{"compound": "erbium osmium boride (ErOsB₄)", "space_group": "Pbam, No. 55", "method": "DFT (r2SCAN)", "reflectance trough wavelength [nm]": 690, "dip reflectivity R_dip [%]": 37}
{"compound": "intermetallic Ag₅Zn₂Sn", "space_group": "I4/mmm, No. 139", "method": "DFT (r2SCAN)", "reflectance trough wavelength [nm]": 450, "dip reflectivity R_dip [%]": 66}
{"compound": "scandium nickel ruthenium boride (ScNiRu₂B)", "space_group": "P4/mmm, No. 123", "method": "DFT (r2SCAN)", "reflectance trough wavelength [nm]": 420, "dip reflectivity R_dip [%]": 50}
{"compound": "V5Fe3", "space_group": "P4/mmm", "method": "DFT (r2SCAN)", "reflectance trough wavelength [nm]": 480, "dip reflectivity R_dip [%]": 52}
{"compound": "intermetallic SrAuInGa₂", "space_group": "Imm2, No. 44", "method": "DFT (r2SCAN)", "reflectance trough wavelength [nm]": 460, "dip reflectivity R_dip [%]": 54}
{"compound": "scandium indium oxide (ScInO)", "space_group": "R-3m, No. 166", "method": "DFT (r2SCAN)", "reflectance trough wavelength [nm]": 540, "dip reflectivity R_dip [%]": 55}
{"compound": "intermetallic Sr₃Zn₂Al₄", "space_group": "C2/m, No. 12", "method": "DFT (r2SCAN)", "reflectance trough wavelength [nm]": 440, "dip reflectivity R_dip [%]": 51}
{"compound": "intermetallic La₂Rh₂Ga", "space_group": "Immm, No. 71", "method": "DFT (r2SCAN)", "reflectance trough wavelength [nm]": 550, "dip reflectivity R_dip [%]": 46}
{"compound": "Ba2NiRhSn4", "space_group": "Amm2", "method": "DFT (r2SCAN)", "reflectance trough wavelength [nm]": 610, "dip reflectivity R_dip [%]": 40}
{"compound": "calcium copper germanide (Ca₂Cu₃Ge)", "space_group": "P6₃/mmc, No. 194", "method": "DFT (r2SCAN)", "reflectance trough wavelength [nm]": 580, "dip reflectivity R_dip [%]": 47}
{"compound": "intermetallic Mg₂AuSn", "space_group": "P4/mmm, No. 123", "method": "DFT (r2SCAN)", "reflectance trough wavelength [nm]": 500, "dip reflectivity R_dip [%]": 67}
{"compound": "lanthanum palladium zinc germanide (La₂Pd₄Zn₃Ge)", "space_group": "P-4m2, No. 115", "method": "DFT (r2SCAN)", "reflectance trough wavelength [nm]": 420, "dip reflectivity R_dip [%]": 40}
{"compound": "intermetallic Sc₃IrGa₃Sn₂", "space_group": "P-62m, No. 189", "method": "DFT (r2SCAN)", "reflectance trough wavelength [nm]": 530, "dip reflectivity R_dip [%]": 47}
{"compound": "strontium calcium antimonide (Sr₃CaSb₂)", "space_group": "Immm, No. 71", "method": "r²SCAN+rVV10", "reflectance trough wavelength [nm]": 670, "dip reflectivity R_dip [%]": 26}
{"compound": "intermetallic BaRuSn₄", "space_group": "I4/mcm, No. 140", "method": "DFT (r2SCAN)", "reflectance trough wavelength [nm]": 620, "dip reflectivity R_dip [%]": 35}
{"compound": "intermetallic HfNiIrZn", "space_group": "I-4m2, No. 119", "method": "DFT (r2SCAN)", "reflectance trough wavelength [nm]": 420, "dip reflectivity R_dip [%]": 43}